## Al₂In₃N₄Sb (Cm)
PET-OMAD-S (machine-learned potential) results
unit cell volume: 320.7 Å³
number of formula units Z: 2
volume per atom: 16.03 Å³

## Ge₃C (P4̄m2)
GFN1-xTB (tight binding) results
unit cell volume (4 atoms): 73.12 Å³
volume per atom: 18.28 Å³

## Sc4P3Se (Pm-3m)
MS2 results
unit cell volume (8 atoms): 152.6 Å³

## CdAuCa (Pnma)
DFT-r2SCAN results
unit cell volume: 282.2 Å³
number of formula units Z: 4

## CdZn₄MgTe₆ (C2)
MACE-MPA-0 (machine-learned potential) results
unit-cell volume: 760.8 Å³
number of atoms in the cell: 24

## Li2TlCoO4 (I-42m)
r²SCAN+U results
unit cell volume: 188.0 Å³
number of atoms in the cell: 16

## Np₂KS₄ (P2/m)
r²SCAN+rVV10 results
unit cell volume: 210.9 Å³
number of formula units Z: 1

## Ga9As7S2Cl2 (Cmc21)
vdW-DF3-opt2 results
volume of the unit cell: 1922 Å³
number of atoms in the cell: 80

## Co₃MoTa₂ (R3̄m)
DFT-PBE results
unit cell volume (hexagonal axes): 248.0 Å³
number of formula units Z: 3

## K₂HSI (P2₁/m)
DFT-PBEsol results
conventional cell volume: 304.7 Å³
number of atoms in the cell: 10
volume per atom: 30.47 Å³

## SnHfS₂Se₂ (Pm)
PET-OMAD-S+D3(BJ) (machine-learned potential) results
unit cell volume (6 atoms): 133.0 Å³
volume per atom: 22.17 Å³

## C14H15BrO3 (P21)
r²SCAN+rVV10 results
unit cell volume: 628.3 Å³
number of atoms in the cell: 66